DFT-PBEsol run on barium bismuth oxide BaBi2O6 (P-31m) finished: calculated energy band gap = 1.49 eV [experiment: optical gap 1.93 eV (diffuse reflectance)]
r2SCAN+rVV10 run on C4N5S3 (P-1) finished: magnetic moment = 0.00 μB/atom
DFT-r2SCAN run on lithium rhodium hydride Li4RhH5 (I4/mmm) finished: enthalpy of formation = -0.40 eV/atom
HSE06 + spin-orbit coupling run on magnesium zinc telluride MgZnTe2 (Pmn2_1), electrons in the conduction band finished: thermopower at room temperature for a doping level of 1e+18 cm⁻³ = -251 μV/K, thermopower at room temperature for a doping level of 1e+19 cm⁻³ = -127 μV/K, thermopower at room temperature for a doping level of 1e+20 cm⁻³ = -62 μV/K
DFT-r2SCAN run on strontium copper nitride SrCuN (Pnma) finished: B_0 = 74 GPa
r2SCAN+rVV10 run on hexagonal BN (0001) on top of Y6WO12 (10-11) finished: W_sep = 0.76 J m⁻², shortest nearest-neighbor distance across the interface = 1.52 Å, interface dipole (ID) = 0.85 eV
TM run on cobalt platinum nickel silicide CoPtNi2Si5 (Imm2), (001) in-plane biaxial strain of +4.5%, no out-of-plane cell relaxation finished: DOS within ~0.2 eV of E_F = 0.445 states/eV per atom
DFT-r2SCAN run on ScHfMn4 (F-43m) finished: perceptual lightness L* = 78, CIE a* = 4, b* value = 2, CIELAB chroma C* = 4
MACE-MPA-0 (machine-learned potential) run on YGaCO (R-3m) finished: VRH shear modulus G = 68.00 GPa, isotropic Young's modulus in the Voigt–Reuss–Hill (VRH) scheme = 174.4 GPa, c11 = 220.6 GPa, c12 = 70.52 GPa, c13 = 95.21 GPa, c33 = 242.6 GPa
DFT-r2SCAN run on intermetallic Y2Pd4GaSn3 (P-4m2) finished: perceptual lightness L* = 76, CIE a* = 3, b* value = 12, CIELAB chroma C* = 12
DFT-r2SCAN run on GdY15O24 (C2), (21-1) surface, ending in 3 O over 3 O, 3 O, 3 O and GdY5, from the bulk band edges finished: E_vac − E_CBM = 1.55 eV
DFT-HSE06 run on h-boron nitride, B_N–C_N pair (remark: B_N–C_N(-3) may not be converged; shallow levels aren't counted) finished: lowest stable charge state q_min = -3 e
r2SCAN+rVV10 run on C15H18O3 (C2) finished: E above hull = 182 meV per atom, cohesive energy of the solid = 4.81 eV/atom, volumetric mass density = 1.37 g/cm^3
DFT-r2SCAN run on tetragonal BaNi2As2 finished: average on-site force constant of Ba = 57 N/m, average on-site force constant of Ni = 101 N/m, average on-site force constant of As = 134 N/m
r2SCAN+U run on barium vanadium oxide Ba2V2O5 (P4/mmm) finished: average Bader charge of Ba = 1.51 e, average Bader charge of V = 1.86 e, average Bader charge of O = -1.35 e
r2SCAN+rVV10 run on Sr6In2ON (Fm-3m) finished: maximum spin moment within an atomic sphere = 0.41 μ_B
DFT-r2SCAN run on intermetallic MgNbNiIr (F-43m) finished: λ_dip (reflectance) = 560 nm, reflectance at the dip = 49 %
r2SCAN+rVV10 run on amorphous Sn64Ga20Si16 oxide (remark: a learned potential made the glass) finished: optical relative permittivity ε_opt = 3.76, relative permittivity ε_r (static) = 12.2
DFT-PBEsol run on Ba2BeN2 (I4/mmm), +1.5% uniaxial strain along [100] finished: lowest zone-centre optic mode frequency (negative when imaginary) = 58.34 1/cm
LDA+SOC run on Re2STe3 (P-3m1) finished: calculated energy band gap = 0.00 eV
DFT-PBEsol run on InGaSb (P63/mmc) finished: B_0 = 52 GPa
DFT-HSE06 run on Si2C3 (I-4m2), under an applied pressure of 10 GPa finished: calculated energy band gap = 2.04 eV
DFT-r2SCAN run on scandium cobalt germanide ScCo3Ge2 (P6/mmm) finished: Sc 3d orbital occupancy per atom = 1.8, DOS-weighted average of E − E_F over occupied Sc 3d states = -2.11 eV, Co 3d orbital occupancy per atom = 7.9, DOS-weighted average of E − E_F over occupied Co 3d states = -2.01 eV, Ge 4s orbital occupancy per atom = 1.4, DOS-weighted average of E − E_F over occupied Ge 4s states = -9.80 eV
r2SCAN + spin-orbit coupling run on β-PbO2 (P42/mnm), holes (remark: The undoped crystal's own electrons and holes change the coefficient by 10 μV/K or more up to 10²⁰ per cm³ at 300 K, up to 10²¹ at 600 K and up to 10²¹ at 900 K, and the second set's often at heavier doping and lower temperature too. Those values, of which some even have their sign reversed, hang on the overlap, and on giving electrons and holes the same relaxation time. r2SCAN can close a real gap. HSE06 gives these bands a gap of 0.07 eV) finished: thermopower at room temperature for a doping level of 1e+18 cm⁻³ = -25 μV/K, thermopower at room temperature for a doping level of 1e+19 cm⁻³ = -20 μV/K, thermopower at room temperature for a doping level of 1e+20 cm⁻³ = 25 μV/K, thermopower at room temperature for a doping level of 1e+21 cm⁻³ = 80 μV/K